Within r2SCAN meta-GGA, AuPt₂Hf [P4/mmm] is found to have a formation energy of -0.88 eV/atom. Within r2SCAN meta-GGA, CdSiTeO₆ [P3̄1c] is found to have a formation energy of -1.78 eV/atom. LaSc7In8F48 [R-3] was studied in DFT (PBEsol), where its formation energy equals -3.23 eV/atom. Ga₃Ti₇ [C2/m] was studied in r2SCAN meta-GGA, where its formation energy equals -0.36 eV/atom. L12 Pt3Ag [Pm-3m] was studied in BEEF-vdW, where its formation energy equals 0.02 eV/atom. NaKFrP [P3̄m1] was studied in PET-MAD-S 1.6 (machine-learned potential), where its formation energy equals -0.39 eV/atom. CrMgBO₄ [Pnma] was studied in r2SCAN+U, where its formation energy equals -2.74 eV/atom. Within vdW-DF-cx, HgInF₃ [Pm3̄m] is found to have a formation energy of -1.76 eV/atom. Within DFT (PBEsol), Ta₄HfC₅ [I4/mmm] is found to have a formation energy of -0.75 eV/atom. Within r2SCAN meta-GGA, MoSn₃O₆ [P2₁/c] is found to have a formation energy of -1.74 eV/atom. Within r2SCAN+U, a disordered solid solution of Gd₂MoTiO₇ [I4₁/a] is found to have a formation energy of -3.26 eV/atom. Within r2SCAN meta-GGA, SnPdTe₂ [R3̄m] is found to have a formation energy of -0.25 eV/atom. Cd₂BeO₃ [Imm2] was studied in DFT (PBEsol), where its formation energy equals -1.49 eV/atom. NpO₃ [I4/mcm] was studied in r2SCAN meta-GGA, where its formation energy equals -2.97 eV/atom. Within DFT (PBEsol), Bi₃SbS₃ [P2₁/m] is found to have a formation energy of -0.20 eV/atom. Within r2SCAN meta-GGA, Co₄FeCr₃ [Fmm2] (remark: doubtful: it includes the strain energy of another functional's geometry) is found to have a formation energy of 0.35 eV/atom.